compound, symmetry, method, result
intermetallic LuRhZn4, "F-43m, no. 216", DFT (r2SCAN), volume of the unit cell 358.1 Å³; number of formula units Z 4
Ba3Cu4Sb4, C2/m, DFT-PBEsol, cell volume 563.4 Å³; number of formula units Z 2
Ti2IrAl3, R-3m, hybrid DFT (HSE06), "conventional cell volume (hexagonal axes, 18 atoms) 274.7 Å³"
MnZn, Pm-3m, MS2, volume of the conventional unit cell (2 atoms) 25.57 Å³
silver iridium telluride AgIrTe2, "R-3m, no. 166", DFT-PBEsol, volume of the conventional unit cell (hexagonal axes) 325.0 Å³; number of formula units Z 3
Sc4AsP2, "Cmcm, no. 63", DFT (r2SCAN), conventional cell volume 564.5 Å³; number of atoms in the cell 28
Tl3MoO4(HSeO3)·2H2O, "P1, no. 1", r²SCAN+rVV10, conventional cell volume 273.2 Å³; number of atoms in the cell 19
Ca2Zn2GeSn, "P-6m2, no. 187", LDA+U, cell volume V (6 atoms) 127.9 Å³; volume per atom 21.32 Å³
AlGa3N2As2, "P3m1, no. 156", PET-MAD-S 1.6 (machine-learned potential), unit cell volume 132.7 Å³; number of formula units Z 1
Ta2O5, Pnma, DFT (r2SCAN), volume of the conventional unit cell (28 atoms) 390.6 Å³; volume per atom 13.95 Å³
CaGe, Cmcm, DFT (r2SCAN), cell volume V 197.0 Å³; number of atoms in the cell 8
titanium nitride Ti3N5, "P4/nmm, no. 129", DFT (r2SCAN), volume of the conventional unit cell (Z = 2) 168.3 Å³
intermetallic Ti8Sn, "I4/mmm, no. 139", DFT (r2SCAN), unit cell volume (18 atoms) 318.7 Å³; volume per atom 17.71 Å³
indium nickel fluoride InNiF3, "Pm-3m, no. 221", PBE+U, unit cell volume 70.60 Å³; number of atoms in the cell 5
Si7C, I-42m, vdW-DF2, conventional cell volume 290.3 Å³; number of atoms in the cell 16
nickel titanium oxide NiTi2O5, "Cmcm, no. 63", DFT (r2SCAN), unit-cell volume 359.1 Å³; number of formula units Z 4